First-principles data

hexagonal TbCuPb (No. 186) by r2SCAN meta-GGA -> average Bader charge of Tb 1.51 e, average Bader charge of Cu -0.52 e, average Bader charge of Pb -0.99 e
C10H12AgN7O3 (P-1) by r²SCAN+rVV10 -> average Bader charge of Ag 0.63 e, average Bader charge of C 0.62 e, average Bader charge of O -0.58 e, average Bader charge of N -0.98 e, average Bader charge of H 0.15 e